Simulation summary

At the r²SCAN+rVV10 level, Ba4 In2 S5 Te2 (P4/mbm) shows a magnetic moment of 0.00 μB per formula unit.

At the DFT-r2SCAN level, Ga1 In2 Ti5 (I4/mmm) shows a magnetic moment of 0.00 μB per formula unit.

According to DFT-r2SCAN, Fe3Si (P63/mmc) has a magnetic moment of 7.15 μB per formula unit.

At the DFT-r2SCAN level, Ir2 La2 Ni1 (Cmce) shows a magnetic moment of 0.00 μB per formula unit.

According to r²SCAN+rVV10, Cu1 K1 S1 (Cmcm) has a magnetic moment of 0.00 μB per formula unit.

At the DFT-r2SCAN level, As1 Bi1 Mg2 O6 (Cmcm) shows a magnetic moment of 0.00 μB per formula unit.

According to DFT-r2SCAN, Cd1 S2 (Pnnm) has a magnetic moment of 0.00 μB per formula unit.

According to DFT-r2SCAN, B1 Os2 W1 (Pnma) has a magnetic moment of 0.00 μB per formula unit.